| Formula | Symmetry | Functional | Result |
|---|---|---|---|
| tetragonal Rb₂IrBr₂Cl₄ | I4/mmm, #139 | r2SCAN+rVV10 | plasma frequency 1.29 eV; √⟨v_F²⟩ 1.70 ×10⁵ m/s; ρ·λ 55.2 ×10⁻¹⁶ Ω m²; minimum plasma frequency 1.26 eV; ωp,max 1.35 eV; resistivity–mean free path product along the best axis 50.2 ×10⁻¹⁶ Ω m² |
| trigonal CsTlTcCl₆ | P-31c, #163 | r2SCAN+rVV10 | Curie-Weiss temperature θCW -36 K |